We ran r2SCAN+SOC on Sc₃GeTe₂ (P3̄m1) and found that its N(E) within ~0.2 eV of E_F is 0.426 states/eV per atom.